According to r²SCAN, CrB-type tungsten monoboride (-0.5% uniaxial strain along [001]) has a d$_{max}$ from W to its first coordination shell of 2.494 angstrom and a strain averaged over the two transverse directions of 0.153 %.